Calculated properties

Within r2SCAN, BaAgSbSe3 (P21/m) is found to have a unit cell volume (Z = 2) of 340.8 Å³ and a volume per atom of 28.40 Å³.
Within r²SCAN+rVV10, ordered Cd0.5Zn0.5S (P-4m2) is found to have a cell volume V of 88.12 Å³, a number of atoms in the cell of 4 and a volume per atom of 22.03 Å³.
ordered Mg0.5Cd1.5Pd (P6/mmm) was studied in PET-OMat-S (machine-learned potential), where its unit-cell volume equals 126.1 Å³ and its number of atoms in the cell equals 6.
Ta2B (I4/mcm) was studied in r2SCAN, where its cell volume equals 163.0 Å³, its number of formula units Z equals 4 and its volume per atom equals 13.58 Å³.
Within EAM (force field), Fe3Cu (Pm-3m) is found to have a unit cell volume (Z = 1) of 48.02 Å³ and a volume per atom of 12.01 Å³.
Within PBE, GdNi (P63/mmc) is found to have a cell volume of 87.80 Å³ and a number of atoms in the cell of 4.
ScPd2Si (Pnma) was studied in r2SCAN, where its cell volume (Z = 4) equals 256.5 Å³.
Ca2PtO4 (Pbam) was studied in HSE06, where its unit cell volume (Z = 2) equals 174.9 Å³ and its volume per atom equals 12.49 Å³.
SnSiTe3 (P-31m) was studied in r2SCAN, where its unit cell volume equals 330.5 Å³ and its number of formula units Z equals 2.
Within r²SCAN+U, Fe17O18 (P-1) is found to have a volume of the unit cell (35 atoms) of 362.2 Å³.
Cu2Zn2O3 (P63/mmc) was studied in r2SCAN, where its cell volume (Z = 2) equals 140.3 Å³.
Within r2SCAN, Zn2Co2N (P4/mmm) is found to have a conventional cell volume of 55.15 Å³ and a number of atoms in the cell of 5.
Within r2SCAN, CaRh2Bi2 (P21/m) is found to have a unit cell volume of 234.9 Å³, a number of atoms in the cell of 10 and a volume per atom of 23.49 Å³.
Within r2SCAN, Th3P4-type La3Se4 is found to have a unit-cell volume of 754.0 Å³, a number of atoms in the cell of 28 and a volume per atom of 26.93 Å³.
GeZr2O6 (C222) was studied in PBE, where its volume of the unit cell (Z = 2) equals 408.1 Å³ and its volume per atom equals 22.67 Å³.
Within PBEsol, PbCdSSe (R3m) is found to have a unit-cell volume (hexagonal axes, 12 atoms) of 288.0 Å³.
Within PET-MAD-S 1.6 (machine-learned potential), NH4Br (Imm2) is found to have a unit cell volume of 164.5 Å³ and a number of atoms in the cell of 12.
Within r²SCAN+SOC, ZrO2 (C2/m) is found to have a volume of the unit cell (18 atoms) of 268.2 Å³.
RbAgZnTe2 (Cmme) was studied in r²SCAN+rVV10, where its unit cell volume (20 atoms) equals 650.2 Å³.
Within HSEsol, Gd2Au2In (P4/mbm) is found to have a volume of the conventional unit cell (10 atoms) of 234.8 Å³ and a volume per atom of 23.48 Å³.
Y2Ru3Ga9 (Cmcm) was studied in r2SCAN, where its cell volume V (Z = 4) equals 927.4 Å³ and its volume per atom equals 16.56 Å³.
Within r2SCAN, CsCl-type TlBr (Pm-3m) is found to have a cell volume of 63.79 Å³ and a number of formula units Z of 1.
CaMg2As2 (P-3m1) was studied in PBE, where its volume of the unit cell equals 118.7 Å³, its number of formula units Z equals 1 and its volume per atom equals 23.74 Å³.
Within WC, Sn2SiC (R3m) is found to have a volume of the conventional unit cell (hexagonal axes, 24 atoms) of 473.1 Å³ and a volume per atom of 19.71 Å³.
TlFeO(CO3) (P21/c) was studied in r²SCAN+U, where its volume of the unit cell (28 atoms) equals 423.4 Å³.
Within MACE-MPA-0 (machine-learned potential), In2GaAlSe6 (Cm) is found to have a unit cell volume of 591.9 Å³ and a number of formula units Z of 2.
Within r²SCAN+rVV10, SiB6CP6 (R3m) is found to have a cell volume (hexagonal axes) of 480.9 Å³, a number of formula units Z of 3 and a volume per atom of 11.45 Å³.
Within PET-OMat-S+D3(BJ) (machine-learned potential), ordered Cd0.5Hg0.5Cl2 (P-4m2) is found to have a volume of the unit cell of 157.7 Å³ and a number of atoms in the cell of 6.
NbWMoFe (Imm2) was studied in HSE06, where its unit cell volume equals 123.7 Å³, its number of atoms in the cell equals 8 and its volume per atom equals 15.46 Å³.
Within r²SCAN+rVV10, KLiCe2Se4 (Cmcm) is found to have a volume of the conventional unit cell of 914.9 Å³ and a number of formula units Z of 4.
Within PBEsol, MgCuAl (F-43m) is found to have a cell volume V of 210.8 Å³ and a number of formula units Z of 4.
ordered Ba0.5Ca0.5ZrO3 (Amm2) was studied in PBEsol, where its volume of the unit cell (20 atoms) equals 286.4 Å³.